Within GGA-PBEsol, In7N3P3As (Cm) is found to have a heat of formation of -0.01 eV per atom.
Within r2SCAN+U, Mg3FeO4 (C2/m) is found to have a heat of formation of -2.63 eV per atom.
Within GGA-PBEsol, Cs6OTe2 (P-3m1) is found to have a heat of formation of -1.07 eV per atom.
VAgAu (C2/m) (2 + 2 superlattice) was studied in GGA-PBEsol, where its heat of formation equals 0.13 eV per atom.
Within r²SCAN, Ba3OsO6 (P-1) is found to have a heat of formation of -2.37 eV per atom.
ErCoSn (Pnma) was studied in r²SCAN, where its heat of formation equals -0.50 eV per atom.
Within LDA, Zr2PdH2 (I4/mmm) (remark: doubtful: it includes the strain energy of another functional's geometry) is found to have a heat of formation of -0.69 eV per atom.
Within r2SCAN+rVV10, Cs2AgSb (Cmcm) is found to have a heat of formation of -0.50 eV per atom.